First-principles data

r2SCAN+U gives Li2FeO3 (space group C2/m) a unit cell volume of 205.9 Å³ and a number of atoms in the cell of 24.
r2SCAN+rVV10 gives Tl$_{2}$Ag$_{2}$GeTe$_{4}$ (space group Fmm2) a unit cell volume (Z = 4) of 1070 Å³.
rVV10 gives Pt2Te2Se3S5 (space group P1) a unit cell volume (12 atoms) of 285.4 Å³ and a volume per atom of 23.78 Å³.
r²SCAN predicts that Nb$_{3}$B$_{4}$ (space group Immm) has a unit cell volume (Z = 2) of 146.4 Å³.